DFT results

tetragonal Ta₃Te₂ (space group I4/mmm)
functional: DFT-r2SCAN
total spin moment: 0.00 μB/formula unit